| Crystal | Space group | Theory | Result |
|---|---|---|---|
| Al4SbAs3 | P-43m | DFT-r2SCAN | CBM shift per unit temperature at 300 K excluding lattice expansion -0.15 meV/K; CBM ZPR (fixed lattice) -30 meV; phonon-induced CBM shift at T = 300 K in a fixed cell -59 meV |
| zinc-blende GaP | F-43m, No. 216 | DFT-r2SCAN | CBM shift per unit temperature at 300 K excluding lattice expansion -0.20 meV/K; CBM ZPR (fixed lattice) -37 meV; phonon-induced CBM shift at T = 300 K in a fixed cell -77 meV |
| ZrSe3 | P21/m, No. 11 | DFT-r2SCAN | fixed-lattice dE_VBM/dT at 300 K 0.15 meV/K; zero-point renormalization of the valence band maximum at fixed lattice parameters 26 meV; VB edge energy shift ΔEv at 300 K excluding lattice expansion 58 meV |
| sphalerite-type CdSe | - | DFT-r2SCAN | CBM shift per unit temperature at 300 K excluding lattice expansion -0.13 meV/K; CBM ZPR (fixed lattice) -18 meV; phonon-induced CBM shift at T = 300 K in a fixed cell -51 meV |
| α-AlF3 | R-3c, No. 167 | DFT-r2SCAN | CBM shift per unit temperature at 300 K excluding lattice expansion -0.43 meV/K; CBM ZPR (fixed lattice) -311 meV; phonon-induced CBM shift at T = 300 K in a fixed cell -376 meV |
| trechmannite AgAsS2 | - | DFT-r2SCAN | fixed-lattice dE_VBM/dT at 300 K 0.27 meV/K; zero-point renormalization of the valence band maximum at fixed lattice parameters 53 meV; VB edge energy shift ΔEv at 300 K excluding lattice expansion 113 meV |
| SrAl2S4 | Cccm, No. 66 | DFT-r2SCAN | fixed-lattice dE_VBM/dT at 300 K 0.44 meV/K; zero-point renormalization of the valence band maximum at fixed lattice parameters 127 meV; VB edge energy shift ΔEv at 300 K excluding lattice expansion 214 meV |
| CuPt2S4 | P2/m, No. 10 | DFT-r2SCAN | fixed-lattice dE_VBM/dT at 300 K 0.00 meV/K; zero-point renormalization of the valence band maximum at fixed lattice parameters 8 meV; VB edge energy shift ΔEv at 300 K excluding lattice expansion 4 meV |